{"formula": "Ag2Se2Sr", "sg": "C2/c, no. 15", "xc": "HSE06", "unit-cell volume (Z = 4) [Å³]": 526.9}
{"formula": "AsGeLaRu2", "sg": "I4mm, no. 107", "xc": "optB86b-vdW", "unit cell volume (Z = 2) [Å³]": 186.8, "volume per atom [Å³]": 18.68}
{"formula": "CaO2SSn", "sg": "P4/mmm, no. 123", "xc": "SevenNet-0 (machine-learned potential)", "unit cell volume [Å³]": 83.42, "number of formula units Z": 1}
{"formula": "N2O6Zn", "sg": "R-3, no. 148", "xc": "r²SCAN+rVV10", "unit cell volume (hexagonal axes, 108 atoms) [Å³]": 1185}
{"formula": "F12LiRb2V3", "sg": "R-3m, no. 166", "xc": "PBE+U", "cell volume V (hexagonal axes) [Å³]": 869.4, "number of formula units Z": 3}
{"formula": "CTaV", "sg": "P3m1, no. 156", "xc": "r2SCAN", "unit cell volume (Z = 1) [Å³]": 37.08}
{"formula": "IrPTe", "sg": "Pbca, no. 61", "xc": "r2SCAN", "cell volume [Å³]": 454.8, "number of formula units Z": 8, "volume per atom [Å³]": 18.95}
{"formula": "W2RuN", "sg": "P-6m2", "xc": "r2SCAN", "unit-cell volume (Z = 1) [Å³]": 50.06, "volume per atom [Å³]": 12.51}
{"formula": "Ge6Lu4Os7", "sg": "Im-3m, no. 229", "xc": "r2SCAN", "unit-cell volume [Å³]": 561.7, "number of formula units Z": 2}
{"formula": "ordered Mg0.5Hg0.5S", "sg": "R3m, no. 160", "xc": "PBEsol", "cell volume V (hexagonal axes, 12 atoms) [Å³]": 287.5}
{"formula": "CsCl-type RuSi", "sg": "Pm-3m, no. 221", "xc": "PW91", "cell volume V (2 atoms) [Å³]": 25.61}
{"formula": "Ca2O7SiTe", "sg": "Imma, no. 74", "xc": "HSE06", "unit cell volume (44 atoms) [Å³]": 488.0}
{"formula": "Ag2CuMnO4", "sg": "C2/m, no. 12", "xc": "r²SCAN+U", "cell volume V [Å³]": 193.6, "number of atoms in the cell": 16}
{"formula": "Cr4CuSe8Zn", "sg": "F-43m, no. 216", "xc": "r2SCAN", "conventional cell volume [Å³]": 1144, "number of atoms in the cell": 56}
{"formula": "Hf2In6LaZn3", "sg": "C2/m, no. 12", "xc": "r2SCAN", "conventional cell volume [Å³]": 512.7, "number of formula units Z": 2}
{"formula": "BeCsF3", "sg": "Pm-3m, no. 221", "xc": "r2SCAN", "unit cell volume (5 atoms) [Å³]": 63.75}
{"formula": "Ga3SbTe6", "sg": "R3m, no. 160", "xc": "PBE+D3(BJ)", "unit cell volume (hexagonal axes, 30 atoms) [Å³]": 814.9}
{"formula": "Sb2O3", "sg": "Pmn21", "xc": "r²SCAN+rVV10", "volume of the unit cell (Z = 2) [Å³]": 174.6}
{"formula": "Sr2ZnNBi", "sg": "P21/m", "xc": "r2SCAN", "unit-cell volume (Z = 2) [Å³]": 258.9}
{"formula": "Ba3NbOP3", "sg": "Pnma, no. 62", "xc": "r²SCAN+rVV10", "cell volume V [Å³]": 960.6, "number of formula units Z": 4}
{"formula": "Ti3GeO8", "sg": "Cmmm", "xc": "PBEsol", "cell volume [Å³]": 242.9, "number of atoms in the cell": 24, "volume per atom [Å³]": 10.12}
{"formula": "HfN4Zr3", "sg": "Pm-3m, no. 221", "xc": "PBEsol", "volume of the unit cell [Å³]": 93.50, "number of formula units Z": 1}
{"formula": "Cd2Te3Zn", "sg": "I-4m2, no. 119", "xc": "PBE+D3(BJ)", "volume of the conventional unit cell (Z = 2) [Å³]": 394.6}
{"formula": "CaO2Sb2Se3Sr", "sg": "Cm, no. 8", "xc": "r2SCAN", "unit cell volume (18 atoms) [Å³]": 416.5, "volume per atom [Å³]": 23.14}